SevenNet-0+D3(BJ) (machine-learned potential) predicts that tetragonal cesium lanthanum rhenium nitride (Cs$_{2}$LaReN$_{4}$) [#82] has an elastic tensor component C$_{11}$ of 73.29 GPa, an elastic tensor component C$_{12}$ of 21.28 GPa, an elastic tensor component C$_{13}$ of 30.69 GPa, an elastic tensor component C$_{33}$ of 28.32 GPa, an elastic tensor component C$_{44}$ of 0.17 GPa and a max. Γ phonon freq. (computed cell) of 906.5 1/cm.
DFT-r2SCAN gives tetragonal Ba$_{3}$Dy$_{2}$O$_{5}$Cl$_{2}$ [#139] a B$_{0}$ of 73 GPa.
r2SCAN+rVV10 gives Rb2CuMnS4 [Fddd] a minimum Mn–S interatomic distance of 2.14 Å, a minimum Cu–S interatomic distance of 2.27 Å and a minimum Rb–S interatomic distance of 3.35 Å.
DFT-HSE06 gives V3Te4Se2 [C2/m] a computed band gap of 0.0 eV.
DFT-r2SCAN predicts that tetragonal La$_{2}$BiNF [#119] has a B$_{0}$ of 60 GPa.
DFT-r2SCAN predicts that tetragonal nickel manganese silicide (Ni$_{2}$MnSi) [#119] has an average volume per atom of 11 A^3/atom.
DFT-r2SCAN gives monoclinic tantalum vanadium carbide (TaV$_{5}$C$_{6}$) [#12] a net magnetization of 0.0 μB per atom.
r2SCAN+rVV10 predicts that BaTiSe3 [C2221] has a volume-specific absorption cross-section σ$_{abs}$/V of a small sphere in H₂O (400–700 nm) of 11 μm²/μm³ and a volume-specific absorption cross-section σ$_{abs}$/V of a small sphere in H₂O (700–1350 nm) of 3.4 μm²/μm³.